First-principles data

Bi4Pd6Ca in P-6m2, no. 187; r2SCAN; volume of the unit cell (11 atoms): 234.7 Å³
SnTi4O10 in Cmmm, no. 65; r2SCAN; unit cell volume (Z = 4): 644.4 Å³; volume per atom: 10.74 Å³
Co13Rh3 in Cmm2, no. 35; PBEsol; cell volume (Z = 2): 353.7 Å³
PdCr4 in Fmmm, no. 69; HSE06; unit cell volume (Z = 4): 239.5 Å³
AlGaCu2Pd2Zr2 in P-4m2, no. 115; SevenNet-l3i5 (machine-learned potential) (remark: doubtful: it relaxed to a cell whose proportions differ from the given one's by over 8%); cell volume V: 128.7 Å³; number of atoms in the cell: 8
Na2SeO4 in I-42m, no. 121; r2SCAN; unit cell volume: 243.3 Å³; number of formula units Z: 2
BiCO3F in Amm2, no. 38; HSE06; volume of the unit cell (Z = 2): 168.1 Å³; volume per atom: 14.01 Å³
Zr3SiO8 in Amm2, no. 38; r2SCAN; unit cell volume: 261.1 Å³; number of atoms in the cell: 24
Zn3Cd2O5 in Cm, no. 8; MACE-MPA-0 (machine-learned potential); unit cell volume (20 atoms): 280.6 Å³
Cd2SSe in R-3m, no. 166; rev-vdW-DF2; conventional cell volume (hexagonal axes): 261.2 Å³; number of formula units Z: 3
YNiP2 in P4/nmm; r2SCAN; cell volume (8 atoms): 131.4 Å³; volume per atom: 16.43 Å³
Tl3GeTe3 in R-3; r2SCAN; conventional cell volume (hexagonal axes): 1482 Å³; number of formula units Z: 6
InNiPd2 in P4/mmm, no. 123; LDA; cell volume: 56.93 Å³; number of formula units Z: 1
SnNiAg2 in P4/nmm, no. 129; PET-OMat-S (machine-learned potential); unit cell volume (8 atoms): 136.7 Å³; volume per atom: 17.08 Å³
NbTaO5 in P-1, no. 2; r2SCAN+rVV10; cell volume V (14 atoms): 166.0 Å³
monoclinic GaAlO3; revPBE+D3; unit cell volume: 201.1 Å³; number of formula units Z: 4